DFT results

* Ti₂Te₃ in P2₁/m: r²SCAN+rVV10 Fermi-level DOS including spin-orbit effects 0.44 per eV per atom
* Cs2Hg3I8 in Cm, on the r2SCAN+rVV10 structure: B3LYP (remark: it relaxed far from the starting structure) calculated energy gap 2.89 eV
* ErWB₄ in Pbam: GW (G0W0@HSE06) (remark: 4f levels left out) calculated energy gap 0.46 eV
* Sc₂PtSe in Cmcm: DFT (r2SCAN) imaginary dielectric function ε2 (interband only) at 0.5 eV 28, imaginary dielectric function ε2 (interband only) at 0.75 eV 13, imaginary dielectric function ε2 (interband only) at 1 eV 9.5, imaginary dielectric function ε2 (interband only) at 1.25 eV 9.7, imaginary dielectric function ε2 (interband only) at 1.5 eV 9.3, imaginary dielectric function ε2 (interband only) at 2 eV 9.3
* CsTi₃O(PO₄)(P₂O₇)₂ in Cm: r²SCAN shifted to the HSE06 gap n∞ 1.75, electronic dielectric constant 3.05, real part of the complex refractive index at 589 nm 1.79, static electronic birefringence 0.045, birefringence at 589 nm 0.053, V-number 26
* Ca₂MgF₆ in P4₂/mnm: DFT (r2SCAN) electron DOS effective mass 0.60 m₀, effective conduction band density of states (300 K) 1.2e+19 per cm³, spacing of the two lowest CBs 1.23 eV, hole effective mass mh* 5.5 m₀, mh* (DOS) 5.1 m₀, effective density of states in the valence band at room temperature 2.9e+20 per cm³
* Ca2AgGa in P4/mmm: DFT-PBEsol lowest optical phonon frequency at Γ (imaginary shown as negative) 28.52 1/cm
* Na₂In₂GeSe₆ in Cc: DFT-PBEsol a-axis lattice constant 12.606 Å, cell length b 8.233 Å, lattice constant c 12.799 Å, lattice angle β 108.79 degrees
* Ti₆C₃P in P2₁/m: DFT (r2SCAN) magnetic moment per atom 0.00 Bohr magnetons per atom
* Mg₂Ni₃Zn in R3̄m: DFT (r2SCAN) volume per atom 13.4 Å^3/atom
* PrZnSbO in P4/nmm, at 600 K: DFT (r2SCAN) 3rd-order/2nd-order force ratio in percent for thermal displacements with classical statistics 28, percent 4-phonon contribution to τ⁻¹ of heat-carrying phonons 22, coherences' conductivity κC as a percentage of total lattice thermal conductivity 10
* Zn2SnSiAs4 in I-4: DFT (r2SCAN) (remark: signs depend on the cell's orientation) Pockels coefficient r41 2.90 pm/V, Pockels coefficient r63 2.89 pm/V, Pockels coefficient r51 0.62 pm/V, Pockels coefficient r13 0.54 pm/V